Calculated properties

tetragonal Pd8Zn2Se in P4/mmm, No. 123
functional: r²SCAN
reflectance (λ = 450 nm): 60 %
reflectance (λ = 550 nm): 63 %
reflectance (λ = 633 nm): 64 %
reflectance (λ = 650 nm): 65 %

CaLaY2S4 in P2/m
functional: r²SCAN
reflectance (λ = 450 nm): 11 %
reflectance (λ = 550 nm): 38 %
reflectance (λ = 633 nm): 61 %
reflectance (λ = 650 nm): 66 %

Ba3CaPd8 in R3m
functional: r²SCAN
reflectance (λ = 450 nm): 42 %
reflectance (λ = 550 nm): 54 %
reflectance (λ = 633 nm): 54 %
reflectance (λ = 650 nm): 54 %

orthorhombic Rh2IrGa4 in Cmmm, No. 65
functional: r²SCAN
reflectance (λ = 450 nm): 47 %
reflectance (λ = 550 nm): 53 %
reflectance (λ = 633 nm): 48 %
reflectance (λ = 650 nm): 47 %

cubic HfV4Mo in F-43m, No. 216
functional: r²SCAN
reflectance (λ = 450 nm): 60 %
reflectance (λ = 550 nm): 65 %
reflectance (λ = 633 nm): 65 %
reflectance (λ = 650 nm): 64 %

NiAs-type RhBi
functional: r²SCAN
reflectance (λ = 450 nm): 41 %
reflectance (λ = 550 nm): 49 %
reflectance (λ = 633 nm): 57 %
reflectance (λ = 650 nm): 59 %

rhombohedral Pt4SnSi in R-3m, No. 166
functional: r²SCAN
reflectance (λ = 450 nm): 55 %
reflectance (λ = 550 nm): 59 %
reflectance (λ = 633 nm): 64 %
reflectance (λ = 650 nm): 65 %

cubic La4PdZn in F-43m, No. 216
functional: r²SCAN
reflectance (λ = 450 nm): 58 %
reflectance (λ = 550 nm): 69 %
reflectance (λ = 633 nm): 71 %
reflectance (λ = 650 nm): 71 %

monoclinic SrMg3Pt2 in C2/m, No. 12
functional: r²SCAN
reflectance (λ = 450 nm): 50 %
reflectance (λ = 550 nm): 66 %
reflectance (λ = 633 nm): 67 %
reflectance (λ = 650 nm): 67 %

orthorhombic RuCuZn3 in Cmcm, No. 63
functional: r²SCAN
reflectance (λ = 450 nm): 48 %
reflectance (λ = 550 nm): 49 %
reflectance (λ = 633 nm): 53 %
reflectance (λ = 650 nm): 54 %

tetragonal Zr2CoCu in P4/mmm, No. 123
functional: r²SCAN
reflectance (λ = 450 nm): 40 %
reflectance (λ = 550 nm): 43 %
reflectance (λ = 633 nm): 47 %
reflectance (λ = 650 nm): 48 %

orthorhombic Sr2PdSi in Amm2, No. 38
functional: r²SCAN
reflectance (λ = 450 nm): 42 %
reflectance (λ = 550 nm): 45 %
reflectance (λ = 633 nm): 51 %
reflectance (λ = 650 nm): 52 %

Ti3Pd4Sn2 in P-3m1
functional: r²SCAN
reflectance (λ = 450 nm): 47 %
reflectance (λ = 550 nm): 48 %
reflectance (λ = 633 nm): 49 %
reflectance (λ = 650 nm): 50 %

tetragonal La2Pd3AgSn4 in P-4m2, No. 115
functional: r²SCAN
reflectance (λ = 450 nm): 36 %
reflectance (λ = 550 nm): 51 %
reflectance (λ = 633 nm): 54 %
reflectance (λ = 650 nm): 54 %

monoclinic Ba2Pt2GaSn3 in Cm, No. 8
functional: r²SCAN
reflectance (λ = 450 nm): 42 %
reflectance (λ = 550 nm): 43 %
reflectance (λ = 633 nm): 46 %
reflectance (λ = 650 nm): 46 %

Zr2Rh6B in Fm-3m
functional: r²SCAN
reflectance (λ = 450 nm): 55 %
reflectance (λ = 550 nm): 49 %
reflectance (λ = 633 nm): 51 %
reflectance (λ = 650 nm): 51 %